Calculated properties

Na₂CuAg₃Cl₆ (space group C2, monoclinic) was studied in HSE06 (remark: doubtful: it includes the strain energy of another functional's geometry), where its CuAgCl₂–NaAgCl₂ mixing energy (P4̄m2 endmembers as reference) equals -1.033 meV atom⁻¹.